[r2SCAN+rVV10] Fr2MnCdBrCl5 (space group Cm): largest spin moment on one atom = 4.553 μB, energy of mixing from Fr2Mn2BrCl5 and Fr2Cd2BrCl5 in the Amm2 structure = 0.989 meV/atom
[hybrid DFT (HSE06)] (10-10)-oriented trigonal BaMnP2Se8 surface (space group P-3, trigonal), t_film = 10.5 Å: largest spin moment on one atom = 3.869 μB
[MVS] rhombohedral OsTlCl6 (space group R-3m, rhombohedral): largest spin moment on one atom = 2.035 μB
[DFT (r2SCAN)] monoclinic Na2LiFe3O6 (space group C2/m, monoclinic): largest spin moment on one atom = 4.062 μB
[WC] trigonal CsCrS2O8 (space group P-3, trigonal): largest spin moment on one atom = 2.656 μB, magnetocrystalline anisotropy (positive for an easy axis) = 0.003 meV/atom, magnetocrystalline anisotropy per volume (positive for an easy axis) = 0.032 MJ/m³, orbital moment of the most magnetic element = -0.045 μB
[HSE12s] BaCrS2 (space group P4/nmm): largest spin moment on one atom = 3.611 μB
[SOGGA] trigonal NaSrVF6 (space group P312, trigonal): largest spin moment on one atom = 1.839 μB
[r2SCAN+rVV10] CdMoF6 (space group R-3), -1.6% biaxial strain in the (0001) plane: largest spin moment on one atom = 1.276 μB, energy relative to the unstrained cell = 0.850 meV/atom, mean in-plane stress, positive in tension = -0.662 GPa
[hybrid DFT (HSE06)] GdOCl (space group P4/nmm): largest spin moment on one atom = 6.848 μB
[BEEF-vdW] orthorhombic Cd2FeHgTe4 (space group Pmm2, orthorhombic), +0.75% axial strain in the [010] direction: largest spin moment on one atom = 3.213 μB
[DFT (r2SCAN)] rhombohedral RbErS2 (space group R-3m, rhombohedral): largest spin moment on one atom = 2.802 μB